Calculated properties

According to r2SCAN+rVV10, Y8P3Te4S (space group R-3m) has an electric field gradient Vzz at P of -0.31 ×10²¹ V/m², a P-site field-gradient asymmetry parameter of 0.22, an electric field gradient Vzz at S of -0.09 ×10²¹ V/m², a S-site field-gradient asymmetry parameter of 0.00, an abs(CQ) for S of 0.158 MHz and a maximum sulfur nuclear quadrupole resonance (NQR) frequency of 0.079 MHz.
According to GGA-PBEsol, Y2NiZn (space group P4/mmm) has a mean atomic volume of 20.1 Å3/atom.
According to r²SCAN, Ti5Ir6In (space group Cmmm) has a ρ × λ (worst axis) of 24.9 ×10⁻¹⁶ Ω m².
According to r2SCAN+U+rVV10, Rb3Na3CrBr8 (space group C2/m) has a calculated bandgap of 1.44 eV.